Calculated properties

At the GGA-PBEsol level, WRu4 [I4/m, #87] shows a single-crystal elastic constant C33 of 487.2 GPa, a single-crystal elastic constant C44 of 225.4 GPa, a Hill-averaged Poisson ratio of 0.281, an aggregate compressional wave velocity VP of 6.333 km s⁻¹, a speed of sound (shear waves, polycrystal) of 3.494 km s⁻¹ and a Debye temperature ΘD from the average sound velocity of 482.8 K. According to r²SCAN, Cr3AlC2 [P63/mmc, #194] has a phonon free energy Fph(50 K) of 67 meV/atom, a phonon free energy Fph(100 K) of 66 meV/atom, a phonon free energy Fph(200 K) of 59 meV/atom, a phonon free energy Fph(298 K) of 44 meV/atom, a phonon free energy Fph(600 K) of -37 meV/atom and a phonon free energy Fph(1000 K) of -201 meV/atom. According to r²SCAN, Rb6Ge2O7 [P21/c] has a single-crystal elastic constant C11 of 58.6 GPa, a single-crystal elastic constant C12 of 27.3 GPa, a single-crystal elastic constant C13 of 24.7 GPa, a single-crystal elastic constant C22 of 69.2 GPa, a single-crystal elastic constant C23 of 28.9 GPa and a single-crystal elastic constant C33 of 52.7 GPa. According to r²SCAN+SOC, holes in ordered Hg0.25Cd0.75S [Pmn21, #31] has a highest power factor normalised by the relaxation time at room temperature of 11 ×10¹⁰ W/(m K² s), a highest power factor normalised by the relaxation time at 600 K of 30 ×10¹⁰ W/(m K² s) and a highest power factor normalised by the relaxation time at 900 K of 49 ×10¹⁰ W/(m K² s). According to HSE, a pair made of a F interstitial and a N dopant on an O site in InGaZnO4 [P2/m, #10] (ordered alloy structure) (remark: N_O–F_i(0) can rearrange into a lower defect; the host may rearrange around N_O–F_i(0); N_O–F_i can rearrange into a lower defect; F_i can rearrange into a lower defect) has a pair binding energy for neutral pair from neutral constituents (energy cost of separating the pair) of 1.32 eV. At the r²SCAN level, ordered InP0.75As0.25 [Pmm2, #25] shows a wavenumber of the lowest-lying optical phonon at the Brillouin zone centre (negative if imaginary) of 56.10 cm^-1, a Tr(κL)/3 at room temperature of 39.92 W/m-K and an average κL at room temperature (isotopically pure) of 40.07 W/m-K. According to HISS, BeHgGeTe4 [I-4, #82] has an effective mass of electrons of 0.25 m_e. At the rev-vdW-DF2 level, a Sn dopant on an In site in Sc3Rh2In3 [P-62m, #189] (site fraction 1/9) (remark: doubtful: it includes the strain energy of another functional's geometry) shows a substitution energy E_sub of -0.12 eV. According to r²SCAN, Cu5Sn2S7 [C2, #5] has a worst-axis resistivity scaling figure of merit ρ0 × λ of 48.3 ×10⁻¹⁶ Ω m². At the SevenNet-l3i5 (machine-learned potential) level, Co3Si [Pm-3m, #221] (-0.75% biaxial strain parallel to (111)) shows a wavenumber of the lowest-lying optical phonon at the Brillouin zone centre (negative if imaginary) of 166.2 cm^-1. According to r²SCAN+U, Li2Co(CO3)2 [P21/c, #14] has a VB1–VB2 splitting in the spin channel of the VBM of 0.10 eV. At the r²SCAN+U level, CoRhF6 [P-1, #2] shows a single-crystal elastic constant C44 of 51.1 GPa, a single-crystal elastic constant C55 of 48.1 GPa, a single-crystal elastic constant C66 of 36.0 GPa, a single-crystal elastic constant C14 of -23.2 GPa, a single-crystal elastic constant C15 of -3.9 GPa and a single-crystal elastic constant C16 of 0.7 GPa. According to HSE06+SOC, the AlAs1−xPx (x = 0.625)/InxAl1−xP (x = 0.125) heterojunction, strained to GaAs (001) has a ΔEc (In0.125Al0.875P relative to AlAs0.375P0.625) of -0.0416 eV, a ΔEv (AlAs0.375P0.625 relative to In0.125Al0.875P) of 0.0952 eV, a calculated band gap of AlAs0.375P0.625 of 1.90 eV and a calculated band gap of In0.125Al0.875P of 1.95 eV. According to r²SCAN+rVV10, K3TaS4 [Pnma, #62] has a crystallographic density Dx of 3.09 g cm⁻³, a signed distance to the hull of all other phases (positive above) of -197 meV/atom and a cohesive energy per atom of 4.41 eV atom⁻¹. At the r²SCAN level, Fe3Co (101) [I4/mmm, #139] (terminated by half a plane of Fe over Fe, Fe, Fe and Co) shows an E_vac − EF of 4.06 eV. According to HSE, a H dopant on an O site in Ga–O glass (40 at.% Ga and 60 at.% O) (averaged over sites) (remark: this method missed its lab check; a learned potential made the glass; only 1 of 6 sites gave a value) has a vertical defect level above Ev, charge state 0 to -1 of 4.59 eV and an Ec − E_vert(0→-1) of -0.92 eV. At the HSE level, MoRu3Ni2 [Amm2, #38] (-2% uniaxial deformation along [100]) shows a calculated bandgap energy of 0.00 eV. At the r²SCAN+rVV10 level, InGaN2 (010) [Pmc21] [wurtzite (10-10)]/ZnSiN2 (010) [Pna21] shows a work of separation per unit area of 2.38 J/m², a shortest nearest-neighbour distance across the interface of 1.79 Å and an interface dipole Δ of -0.43 eV. According to GGA-PBEsol, LuIr2Al3 [P6/mmm] has a wavenumber of the lowest-lying optical phonon at the Brillouin zone centre (negative if imaginary) of 94.51 cm^-1, an ab-plane electron-phonon resistivity at room temperature of 33.50 μΩ·cm, a c-axis resistivity due to electron-phonon scattering at room temperature of 10.16 μΩ·cm, a λ of 0.532 and a mean free path le of conduction electrons at room temperature of 7.463 nm. At the r²SCAN+rVV10 with HSE06 band edges level, an O dopant on a N site in FeOCl-type TiNBr (remark: further charges may be stable) shows a donor level (0/+) below Ec of 0.01 eV. According to TM, TiPH [F-43m, #216] has a heat of formation of -0.11 eV atom⁻¹. According to r²SCAN+SOC, NbCrFe [Imma, #74] has a MAE per unit volume of 0.54 MJ/m³ and a magnetic anisotropy energy (MAE) of 0.093 meV per magnetic atom. According to PBEsol+DMFT, Ba2Mg4CoPt [Amm2, #38] ((1+1) SL) has a long-time d-shell moment in the paramagnet (maximum over sites) of 0.499 Bohr magnetons, a largest instantaneous d-shell magnetic moment of 1.303 Bohr magnetons and a quasiparticle mass renormalization of 1.391. According to r²SCAN, Ba2Mg3Ga [R-3m, #166] has a single-crystal elastic constant C11 of 48.6 GPa, a single-crystal elastic constant C12 of 18.1 GPa, a single-crystal elastic constant C13 of 14.1 GPa, a single-crystal elastic constant C33 of 47.7 GPa, a single-crystal elastic constant C44 of 16.0 GPa and a single-crystal elastic constant C14 of 1.0 GPa. According to r²SCAN, LaCO [C2/m, #12] has a single-crystal elastic constant C11 of 168 GPa, a single-crystal elastic constant C12 of 76.5 GPa, a single-crystal elastic constant C13 of 75.6 GPa, a single-crystal elastic constant C22 of 161 GPa, a single-crystal elastic constant C23 of 53.2 GPa and a single-crystal elastic constant C33 of 131 GPa. According to r²SCAN+U and HSE06, Na2Ni(SeO4)2·2H2O [P-1, #2] has an ωLO,max of 3474 cm^-1. At the r²SCAN with HSE06 band edges level, a H interstitial in Tm4O4(BO3)Cl [P21/c, #14] (under the most favorable growth conditions for the defect) shows a charge-state +1 formation energy (EF at the VB maximum) of -1.57 eV and a charge-state -1 formation energy (EF at the VB maximum) of 5.63 eV. According to LDA, YTiF6 [Fm-3m] has a wavenumber of the lowest-lying optical phonon at the Brillouin zone centre (negative if imaginary) of -36.24 cm^-1. According to r²SCAN, Ca2PdCu3As4 [P-4m2] has an ε1 at 633 nm of -0.77 and an ε2 at 633 nm of 5.3. At the Boltzmann equation in r²SCAN+rVV10 level, zincblende CdTe (temperature: 300) shows an average lattice thermal conductivity at room temperature (r2SCAN+rVV10) of 5.4 W/m-K, a smallest eigenvalue of the κL tensor at room temperature (r2SCAN-BTE) of 5.41 W/m-K, a lattice thermal conductivity anisotropy ratio κ_max/κ_min at room temperature (BTE, r2SCAN) of 1.00, a mean phonon Γ/ω at room temperature (r2SCAN BTE) of 2.69 % and an off-diagonal share of the lattice thermal conductivity at room temperature from r2SCAN Boltzmann transport of 1.67 %. Experiment gives it a thermal conductivity of 0.0628 W/(cm K) (zincblende, approximate). According to r²SCAN with HSE06 band edges, N on O's site in LaSb3O9 [Cmcm] (site 8f at 0 0.16 0.62) has a number of unpaired electrons (q = 0) of 1 and a number of unpaired electrons (q = -1) of 0.00. At the r²SCAN level, ordered Hf0.5Zr0.5SiO4 [I-4m2, #119] shows an effective mass of electrons of 2.50 m_e.